DFT results

compound & space group & system & method & remark & result \\
\hline
LaCu0.875Ga0.125O3 & R-3c & random alloy & DFT-HSE06 & - & theoretical band-gap energy 1.7 eV \\
tetragonal CuIr2Ti & P4/mmm & - & DFT-r2SCAN & - & net spin moment 0.1 μB per atom \\
BaCaGa4O8 & Imm2 & Ca on Ba's site & r²SCAN with HSE06 band edges & - & N_unpaired (q = +1) 1; N_unpaired (q = 0) 0.00 \\
orthorhombic Li3FrCl4 & Cmcm & - & r²SCAN shifted to the HSE06 gap & - & direct-transition absorption onset at α = 1 × 10⁴ cm⁻¹ 6.66 eV; theoretical absorption onset relative to the band gap 0.12 eV; direct-transition absorption onset at α = 10 × 10⁴ cm⁻¹ 7.52 eV; direct absorption coefficient at 589 nm 0.00 per μm; ideal solar cell efficiency for a 0.5 μm thick absorber with direct absorption only 0.0 % \\
orthorhombic CuPtSc & Cmcm & - & DFT-r2SCAN & - & mass density 10.26 g cm⁻³; mean nearest-neighbour (NN) spacing 2.641 angstrom; a-axis length 4.205 angstrom; cell length b 9.110 angstrom; c 5.131 angstrom; mean Pt-site bond distance (CN = 11) 2.777 angstrom \\
C17H15BrO3S & P-1 & - & DFT-HSE06 & - & theoretical band-gap energy 4.2 eV \\
tetragonal VW2Ti3 & P4/mmm & - & DFT-r2SCAN & not the ground state; doubtful & atomic volume 16 Å³/atom \\
Mg3Ta3W2Au4 & P4/mmm & - & DFT-r2SCAN & - & shear modulus G 51 GPa; modulus of elasticity 136 GPa \\